First-principles data

CuHgMn2O6 (C2/m) / r2SCAN+U / distance to the convex hull 31 meV atom⁻¹ / mass per unit volume 5.46 g/cm³ / DFT+SOC formation energy -1.333 eV atom⁻¹